crystal  symmetry  method  volume [Å^3/atom]
intermetallic MgZr2Zn2  P4/mbm  r2SCAN  19